Rh4CoAl5 (space group P4/mmm), Au atom occupying a Co lattice site (AuCo), site fraction 1/4
functional: DFT-r2SCAN
N(E) within ~0.4 eV of EF: 0.243 states/eV per atom
spin polarization around the Fermi energy: 19.32 %
total spin moment ms of the cell: 3.918 μB
maximum local spin moment: 1.306 μB

Cs2PbGeCl6 (space group Fm-3m)
functional: r2SCAN+rVV10
average electron effective mass: 0.31 m₀

CsLaMnCl6 (space group P312)
functional: r2SCAN+U+rVV10
m(Mn): 4.51 μB

Ca2Ir2ZnGe3 (space group Cm)
functional: DFT-r2SCAN
mean Ca Bader volume: 13.4 Å3
mean Ir Bader volume: 24.1 Å3
mean Zn Bader volume: 17.1 Å3
mean Ge Bader volume: 19.7 Å3

RaHoAgS3 (space group C2/m)
functional: r2SCAN+rVV10
shortest Ag–S bond length: 2.60 angstrom
shortest Ho–S bond length: 2.73 angstrom
shortest Ra–S bond length: 3.11 angstrom

CuPS3 (space group P42/mnm), at 3 GPa
functional: DFT-r2SCAN
harmonic average of the effective mass of holes over crystal directions: 1.341 m₀

Al2BN2P (space group Imm2), in the unit cell of Ga2BN2P
functional: DFT-HSE06
calculated band gap Eg: 1.92 eV

Na2MnCl4 (space group Pbam), (101) surface
functional: DFT-r2SCAN
surface energy σ: 0.25 J/m2

V2BC (space group Amm2), on the lattice of Ti2BC
functional: DFT-HSE06
lowest zone-center optical phonon frequency (negative if imaginary): 185.3 cm-1

SrMnGa2O6 (space group I41/a)
functional: r2SCAN+U
remark: the magnetic order is undecided
largest site-resolved magnetic moment: 2.63 μB
saturation magnetization: 0.26 T
energy of the lowest non-ferromagnetic order relative to the ferromagnetic state: 0.0 meV per magnetic atom

Ba4CaMn2MoO12 (space group R3m)
functional: r2SCAN+U and HSE06
maximum e33 over all directions: 1.24 C/m²
piezoelectric coefficient d33 maximized over crystal orientation: 6.9 pC/N
magnitude of dh: 7.7 pC/N
maximum thickness-mode electromechanical coupling coefficient k_t²: 3.8 %
square of the largest thickness-shear coupling factor k: 1.0 %

Y3Pt8In (space group R3m)
functional: DFT-r2SCAN
reflectance at 450 nm: 59 %
reflectance at 550 nm: 60 %
reflectance at 633 nm: 54 %
reflectance at 650 nm: 54 %

ordered Cu3Ga0.5Al0.5 (space group Pmm2)
functional: DFT-r2SCAN
remark: metallic, and in good metals electrons carry most of the heat
B/G ratio: 3.00
longitudinal speed of sound: 5.15 km/s
transverse sound velocity: 2.48 km/s
Debye velocity: 2.78 km/s
Debye temperature TD: 361 K
minimum lattice thermal conductivity κ_min: 1.1 W m⁻¹ K⁻¹

Ca2RhIr4B4 (space group Fmmm)
functional: DFT-r2SCAN
interband part of Im ε(ω) at a photon energy of 3 eV: 12
interband part of Im ε(ω) at a photon energy of 5 eV: 7.8

RaTiO3 (space group Pm-3m)
functional: DD-r2SCANH
calculated direct band gap: 3.280 eV

Ta3Sb (space group Pm-3n)
functional: DFT-r2SCAN
shear elastic modulus: 92 GPa
elastic modulus (E): 239 GPa

Rh3PtGa2 (space group Pmc21)
functional: DFT-r2SCAN
energy width ΔE of the hyperbolic window: 0.00 eV
avg. Im ε_inter for λ from 800 to 2500 nm: 54

RbBe2CrF8 (space group R-3)
functional: r2SCAN+U
saturation magnetization: 0.22 T

Mg3AgZn8 (space group P3m1), neutral Mg vacancy (next to 4 Mg and 12 Zn), 36-atom cell
functional: DFT-PBEsol
N(E) within ~0.4 eV of EF: 0.251 states/eV per atom

Sc3LiAl2 (space group P4/mmm)
functional: SevenNet-l3i5 (machine-learned potential)
lowest zone-center optical phonon frequency (negative if imaginary): 100.6 cm-1

La3Pd2PtSn3 (space group P-62m)
functional: DFT-r2SCAN
bulk modulus B0: 92 GPa

LiPu4Ir3 (space group I4/mcm)
functional: DFT-r2SCAN
calculated density: 15.81 g cm⁻³
ΔE vs. competing phases: 9 meV per atom
E_coh: 5.07 eV per atom
total DOS at the Fermi energy: 1.12 per eV per atom

Ti2TaC (space group P63/mmc)
functional: r2SCAN+SOC
cell volume per atom: 14.3 Å³ per atom

RuCo2Ga3 (space group P4/mmm)
functional: DFT-PBEsol
lowest zone-center optical phonon frequency (negative if imaginary): 107.0 cm-1